DFT results

We ran optB88-vdW on GeSn3C4 (R3m) and found that its cell volume V (hexagonal axes) is 394.3 Å³ and its number of atoms in the cell is 24.
When MnGeTeO6 (P-31c) is calculated with r2SCAN+U, the cell volume V (Z = 2) is 204.3 Å³ and the volume per atom is 11.35 Å³.
When Sc2Te3 (R-3m) is calculated with PBE+D3(BJ), the cell volume V (hexagonal axes) is 426.7 Å³ and the number of formula units Z is 3.
When TiVFeCo (F-43m) is calculated with DFT (PBEsol), the cell volume V is 193.7 Å³ and the number of atoms in the cell is 16.
When CaBe2Ge2-type SrPd2Sb2 is calculated with r2SCAN+rVV10, the cell volume V (Z = 2) is 231.2 Å³.
When TlInZnSiTe4 (I222) is calculated with r2SCAN meta-GGA, the cell volume V is 495.1 Å³ and the number of atoms in the cell is 16.
When AuTi15O32 (C2/m) is calculated with r2SCANh, the cell volume V is 999.4 Å³ and the number of atoms in the cell is 96.
When PrLiIn5 (P4/mmm) is calculated with r2SCAN meta-GGA, the cell volume V is 173.7 Å³ and the number of formula units Z is 1.
When NaLiMgTe2 (P3m1) is calculated with vdW-DF2, the cell volume V (5 atoms) is 151.2 Å³.
When Mg4Pd3Cu (Fmmm) is calculated with DFT (PBEsol), the cell volume V (32 atoms) is 494.5 Å³.
When Hf4CoBi2 (I4/mcm) is calculated with r2SCAN+rVV10, the cell volume V is 616.6 Å³ and the number of atoms in the cell is 28.
We ran r2SCAN meta-GGA on Y2CuAuGe2 (P3m1) and found that its cell volume V is 119.7 Å³ and its number of formula units Z is 1.
When ZrSnTe4 (P-3m1) is calculated with rVV10, the cell volume V (6 atoms) is 196.0 Å³ and the volume per atom is 32.67 Å³.
When Cs3CrN3 (C2/m) is calculated with r2SCAN meta-GGA, the cell volume V (Z = 4) is 666.1 Å³ and the volume per atom is 23.79 Å³.
When 3R-molybdenum(IV) selenide is calculated with rev-vdW-DF2, the cell volume V (hexagonal axes) is 184.3 Å³ and the number of atoms in the cell is 9.
When BaLaCl5 (C2/c) is calculated with DFT (PBEsol), the cell volume V (28 atoms) is 742.0 Å³.
When AgCdHgAlTe4 (I-4) is calculated with r2SCAN meta-GGA, the cell volume V is 527.8 Å³ and the number of atoms in the cell is 16.
We ran vdW-DF2 on MnIr3 (P63/mmc) (remark: not the ground state) and found that its cell volume V (8 atoms) is 120.6 Å³.
When Ta3Ir2PtAl2Sb (I-4m2) is calculated with r2SCAN meta-GGA, the cell volume V is 337.0 Å³, the number of atoms in the cell is 18 and the volume per atom is 18.72 Å³.
When cubic hafnium tungstate is calculated with r2SCAN+U, the cell volume V (Z = 4) is 772.2 Å³ and the volume per atom is 17.55 Å³.
When Zr2TiNi2Pd2As4 (Pm) is calculated with r2SCAN meta-GGA, the cell volume V (Z = 1) is 183.3 Å³.
When PtNiSi (P3m1) is calculated with MACE-MPA-0 (machine-learned potential), the cell volume V (6 atoms) is 82.55 Å³.
We ran DFT-LDA on MgCd3STe3 (R3m) and found that its cell volume V (hexagonal axes) is 739.4 Å³, its number of atoms in the cell is 24 and its volume per atom is 30.81 Å³.
When K3MgZnBiO6 (C2) is calculated with r2SCAN meta-GGA, the cell volume V is 327.5 Å³, the number of formula units Z is 2 and the volume per atom is 13.65 Å³.